formula; symmetry; functional; remark; K/μ; longitudinal elastic wave velocity (v_l) [km s⁻¹]; shear-wave speed c_s [km s⁻¹]; average speed of sound [km s⁻¹]; Debye temperature (Θ_D) [K]; glass limit of κ_lat [W/(m K)]
ScTiAs; P4/nmm, no. 129; r2SCAN; metallic, and in good metals electrons carry most of the heat; 1.67; 6.31; 3.64; 4.04; 461; 1.1
Ti6CoGa2; P-62m, no. 189; r2SCAN; metallic, and in good metals electrons carry most of the heat; 1.96; 6.15; 3.39; 3.78; 448; 1.1
In2Se2S; I41md; r²SCAN+rVV10; -; 2.66; 2.66; 1.33; 1.50; 139; 0.29
Ni12GaSn3; P4/mmm, no. 123; r2SCAN; metallic, and in good metals electrons carry most of the heat; 2.15; 5.64; 3.02; 3.37; 436; 1.2